Calculated properties

HSE06@PBE run on rhombohedral Na4HgP2 (space group R-3m), (11-20)-oriented surface, film 12.4 angstroms in thickness finished: surface electron affinity (EA) = 2.7 eV
HSE06 hybrid DFT run on tetragonal MgCd2ZnTe4 (space group I-4), (102)-oriented surface, outermost layer Te, subsurface MgCd2ZnTe3, from the bulk band edges finished: surface electron affinity (EA) = 3.8 eV
r2SCAN meta-GGA run on Hf3ZrTiSe10, 2D sheet finished: electron affinity (EA) = 5.3 eV
HSE06 hybrid DFT run on orthorhombic K2CuNbSe4 (space group Fddd), (100)-oriented surface, film 5.7 angstroms in thickness finished: surface electron affinity (EA) = 3.2 eV
HSE06 hybrid DFT run on monoclinic Pb4SSe3 (space group P21/m), (001)-oriented surface, film 12.1 angstroms in thickness finished: surface electron affinity (EA) = 3.2 eV
HSE06 hybrid DFT run on orthorhombic Sr2HfS4 (space group Pbam), (010)-oriented surface, outermost layer S, subsurface Hf, from the bulk band edges finished: surface electron affinity (EA) = 4.1 eV
r²SCAN+rVV10 run on C4H3KN2O4 (space group C2/c), (010) surface, ending in O over C, from the bulk band edges finished: surface electron affinity (EA) = 3.1 eV
HSE06 hybrid DFT run on antifluorite Li2O, (111)-oriented surface, outermost layer Li, subsurface O, from the bulk band edges finished: surface electron affinity (EA) = -1.9 eV
r²SCAN+U run on triclinic CaNiP2O7 (space group P-1), (100)-oriented surface, outermost layer O, subsurface O, from the bulk band edges finished: surface electron affinity (EA) = 4.0 eV
HSE06 hybrid DFT run on BeGeP2 (space group I-42d), (110) surface, ending in P over BeGe, from the bulk band edges finished: surface electron affinity (EA) = 4.2 eV
HSE06 hybrid DFT run on tetragonal SrMgAsF (space group P4/nmm), (102)-oriented surface, outermost layer MgF, subsurface As, from the bulk band edges finished: surface electron affinity (EA) = 2.1 eV
r2SCAN meta-GGA run on Na3Ca3AlP4 (space group P63mc), (10-10) surface, ending in Ca over 2 Na, from the bulk band edges finished: surface electron affinity (EA) = 1.0 eV
r2SCAN meta-GGA run on monoclinic YTa3N6 (space group P21/m), (10-3)-oriented surface, outermost layer N, subsurface N and N, from the bulk band edges finished: surface electron affinity (EA) = 4.7 eV
HSE03 run on Mg2Cd3S4Se (space group Imm2), (100) surface, 8.2 Å film finished: surface electron affinity (EA) = 3.7 eV
DFT-LDA run on rhombohedral ZrSHCl (space group R3m), 2D sheet, 1-layer slab (remark: doubtful) finished: surface electron affinity (EA) = 4.8 eV
r2SCAN meta-GGA run on monoclinic Bi2MgS4 (space group C2/m), (100)-oriented surface, outermost layer Bi, subsurface S, from the bulk band edges finished: surface electron affinity (EA) = 2.4 eV